| compound | symmetry | method | result | observed |
|---|---|---|---|---|
| CuTiP₂O₈ | No. 11 | r²SCAN shifted to the HSE06 gap | static refractive index n(0) 1.81; electronic dielectric constant 3.29; index of refraction n for 589 nm light 1.85; birefringence Δn at long wavelengths 0.057; optical anisotropy Δn (589 nm) 0.070; Abbe number 30 | - |
| PuHI2 | R3m | r²SCAN+rVV10 shifted to the HSE06 gap | static refractive index n(0) 2.19; electronic dielectric constant 4.78; index of refraction n for 589 nm light 2.27; birefringence Δn at long wavelengths 0.044; optical anisotropy Δn (589 nm) 0.088; Abbe number 16 | - |
| Ba₃Pb₂B₃O₉Br | No. 20 | r²SCAN shifted to the HSE06 gap | static refractive index n(0) 1.93; electronic dielectric constant 3.71; index of refraction n for 589 nm light 1.97; birefringence Δn at long wavelengths 0.008; optical anisotropy Δn (589 nm) 0.010; Abbe number 28 | - |
| YGdCBr₂ | No. 156 | r²SCAN+rVV10 shifted to the HSE06 gap | static refractive index n(0) 2.66; electronic dielectric constant 7.06; index of refraction n for 589 nm light 2.51; birefringence Δn at long wavelengths 0.329; optical anisotropy Δn (589 nm) 0.167; E_onset (direct absorption, α = 1/μm) 1.35 eV | - |
| Fe2(SO4)3 | P21/c | r²SCAN+U shifted to the HSE06 gap | static refractive index n(0) 1.78; electronic dielectric constant 3.19; index of refraction n for 589 nm light 1.84; birefringence Δn at long wavelengths 0.007; optical anisotropy Δn (589 nm) 0.009; Abbe number 16 | refractive index 1.814 (at 589 nm, middle principal value, biaxial form) |
| NbAsO₄ | No. 4 | r²SCAN shifted to the HSE06 gap | static refractive index n(0) 1.98; electronic dielectric constant 3.90; index of refraction n for 589 nm light 2.04; birefringence Δn at long wavelengths 0.117; optical anisotropy Δn (589 nm) 0.137; Abbe number 22 | - |
| Pb2P2S6 | P21/c | r²SCAN shifted to the HSE06 gap + SOC | static refractive index n(0) 2.73; electronic dielectric constant 7.47; index of refraction n for 589 nm light 3.01; birefringence Δn at long wavelengths 0.067; optical anisotropy Δn (589 nm) 0.069; Abbe number 6.8 | - |
| AcCN₂F | No. 63 | r²SCAN shifted to the HSE06 gap | static refractive index n(0) 1.93; electronic dielectric constant 3.74; index of refraction n for 589 nm light 1.97; birefringence Δn at long wavelengths 0.390; optical anisotropy Δn (589 nm) 0.429; Abbe number 36 | - |